crystal, space group, theory, result
Nb6AgPd3, Amm2, DFT-PBEsol, volume of the conventional unit cell (Z = 2) 331.4 Å³; volume per atom 16.57 Å³
ScTiAg, No. 129, DFT-PBEsol, volume of the conventional unit cell 111.3 Å³; number of formula units Z 2; volume per atom 18.55 Å³
SiSeO, No. 24, PET-MAD-S 1.6 (machine-learned potential), volume of the conventional unit cell (12 atoms) 247.9 Å³; volume per atom 20.66 Å³
A15 Nb3Ge, No. 223, DFT-PBE, volume of the conventional unit cell 137.7 Å³; number of atoms in the cell 8
Nb2MnVPt4, No. 65, SevenNet-l3i5 (machine-learned potential), volume of the conventional unit cell (16 atoms) 247.8 Å³; volume per atom 15.49 Å³
CdHgTe2, No. 122, r2SCAN+D3(BJ)-ATM, volume of the conventional unit cell 557.7 Å³; number of atoms in the cell 16
Cu6AlSi, Pmm2, SevenNet-l3i5 (machine-learned potential), volume of the conventional unit cell (8 atoms) 97.74 Å³
pyrite FeS2, No. 205, DFT (LDA), volume of the conventional unit cell (12 atoms) 147.9 Å³; volume per atom 12.32 Å³